First-principles data

## cubic MgZr3N (space group Pm-3m)
PET-OMAD-S (machine-learned potential) results
softest optical mode frequency at q = 0 (negative if unstable): 175.7 cm⁻¹
average linear thermal expansion coefficient at room temperature: 7.126 ppm/K
Grüneisen parameter at room temperature: 1.304
heat capacity at room temperature under constant pressure: 110.40 J/(mol K)
S(298.15 K): 139.45 J/(mol K)

## Ca2MgIr4Sn3 (space group P-4m2)
r2SCAN results
E above hull: 52 meV per atom
E_coh: 4.92 eV/atom
total DOS at the Fermi energy: 0.41 per eV per atom
Sommerfeld parameter γ from the bare DOS at EF: 9.6 mJ/(mol K²)
ρ: 9.77 g/cm3
formation energy with SOC: -0.481 eV/atom

## Co3Pt3Cu (space group Cm), +4.5% shear strain between [001] and [010]
PBEsol+DMFT results
Sommerfeld constant: 123.76 mJ/(mol K²)

## CaV2O4 (space group P2/c)
harmonic phonons (r²SCAN+U, with PBEsol+U's Born charges) results
ratio of upper to lower edge of the lowest phonon band gap (r2SCAN+U, 1 if no gap): 1
vibrational zero-point energy at the r2SCAN+U level: 68.1 meV per atom
vibrational entropy at 298 K (r2SCAN+U): 116.9 J/(mol K)
phonon heat capacity at 298 K in the harmonic approximation (r2SCAN+U): 133.0 J/(mol K)

## rhombohedral Y3Co7Pt2 (space group R-3m)
PBEsol+DMFT results
Sommerfeld constant: 113.08 mJ/(mol K²)

## tetragonal LaScRhSi2 (space group I-4m2)
r2SCAN results
E above hull: 72 meV per atom
E_coh: 5.50 eV/atom
total DOS at the Fermi energy: 0.52 per eV per atom
Sommerfeld parameter γ from the bare DOS at EF: 6.20 mJ/(mol K²)
ρ: 5.81 g/cm3

## tetragonal In5Bi3 (space group I4/mcm)
r²SCAN+rVV10 results
vibrational entropy at 50 K: 144.0 J/(mol K)
vibrational entropy at 100 K: 263.2 J/(mol K)
vibrational entropy at 200 K: 396.0 J/(mol K)
vibrational entropy at 298 K: 475.2 J/(mol K)
vibrational entropy at 600 K: 613.6 J/(mol K)
vibrational entropy at 1000 K: 716.0 J/(mol K)

## tetragonal V2P (divanadium phosphide) (space group I4/mcm)
PBEsol+DMFT results
Sommerfeld constant: 9.582 mJ/(mol K²)